Compound & Space group & Functional & Result \\
\hline
Ti3ZnC & R-3m & PET-MAD-S 1.6 (machine-learned potential) & conventional cell volume (hexagonal axes, 15 atoms) 212.1 Å³; volume per atom 14.14 Å³ \\
NaNbO3 & P212121 & HSE06+D3 & cell volume (Z = 4) 227.8 Å³; volume per atom 11.39 Å³ \\
Ho2Ni2Pb & Cmmm & r2SCAN & unit cell volume (10 atoms) 203.1 Å³; volume per atom 20.31 Å³ \\
Ag2LaAs2 & P-3m1 & r2SCAN+SOC & cell volume 116.6 Å³; number of atoms in the cell 5 \\
CuAg & P6/mmm & r2SCAN & unit cell volume 99.03 Å³; number of atoms in the cell 6; volume per atom 16.51 Å³ \\
BaHo2CuO5 & Pnma & r2SCAN & unit-cell volume (36 atoms) 484.6 Å³; volume per atom 13.46 Å³ \\
Ba3SrGa4Si4 & P-6m2 & LDA & volume of the conventional unit cell 294.4 Å³; number of formula units Z 1 \\
NaKCl2 & R-3m & PET-OMAD-S (machine-learned potential) & unit cell volume (hexagonal axes) 312.0 Å³; number of formula units Z 3 \\
NiRh2 & I4/mmm & PET-OMat-S (machine-learned potential) & unit-cell volume (Z = 2) 78.14 Å³ \\
NaLi3Te2 & P-4m2 & LDA & unit cell volume 142.5 Å³; number of atoms in the cell 6 \\
Ba4FeCuO6 & C2/m & PBEsol & cell volume 407.4 Å³; number of atoms in the cell 24 \\
Ba2ZrTiO6 & P4mm & PBE & volume of the unit cell 142.1 Å³; number of formula units Z 1; volume per atom 14.21 Å³ \\